Computed values

We ran r2SCAN on TiNb3C2P2 [P3m1] and found that its bulk modulus K is 224 GPa. When silicon(IV) chloride [C2/c] (under 3 GPa pressure) is calculated with rev-vdW-DF2, the atomic volume is 22.6 Å³ per atom. When Zn(NH3)CO3 [Pna2_1] is calculated with r²SCAN+rVV10 and r²SCAN, the C44 is 17.2 GPa, the C55 is 12.3 GPa and the C66 is 6.0 GPa. When CGGG [Ia-3d] is calculated with r2SCAN, the rms vibrational amplitude of calcium along a single axis at T = 0 K is 0.046 angstrom, the rms vibrational amplitude of gallium along a single axis at T = 0 K is 0.036 angstrom, the rms vibrational amplitude of germanium along a single axis at T = 0 K is 0.033 angstrom and the rms vibrational amplitude of oxygen along a single axis at T = 0 K is 0.053 angstrom. When Ca2AgSi [Fm-3m] is calculated with r2SCAN, the Im ε_inter at ħω = 3 eV is 10 and the Im ε_inter at ħω = 5 eV is 3.9. We ran HSE06+SOC on InP/Al0.5Ga0.5As0.5625Sb0.4375 on InP(001) and found that its conduction band discontinuity ΔEc (positive if higher in Al0.5Ga0.5As0.5625Sb0.4375) is 0.588 eV, its valence band discontinuity ΔEv (positive if higher in InP) is -0.604 eV, its calculated Eg(InP) is 1.384 eV and its calculated Eg(Al0.5Ga0.5As0.5625Sb0.4375) is 1.368 eV. When potassium lanthanum sulfide [R-3m] (at a temperature of 600 K) is calculated with r²SCAN+rVV10, the median speed of the phonons responsible for heat conduction along the easiest heat-flow direction is 1.8 km/s and the median relaxation time of heat-carrying phonons along the highest-κ direction is 4.1 ps. We ran r²SCAN+rVV10 on non-crystalline Si35Te65 (remark: a learned potential made the glass) and found that its ε∞ is 8.82 and its ε_static is 12.1.